Simulation summary

Task: estimate the GGA-PBEsol result for Ca<sub>3</sub>N in P6<sub>3</sub>/mcm, no. 193 (wavelength: 1064, thickness: 10).
Answer: polarised reflectance contrast ΔR at 1064 nm 9 points